First-principles data

We ran r2SCAN meta-GGA on DyWO4Br [P-1] and found that its Fröhlich coupling constant α for electrons is 4.38, its e⁻ polaron binding energy is 182 meV, its polaron effective mass m*p (electron) is 4.7 mₑ and its mean polar LO phonon energy is 39 meV.
We ran r2SCANh on Cu8In7RhSe8S8 [C2] and found that its formation energy from the elements is -0.58 eV per atom.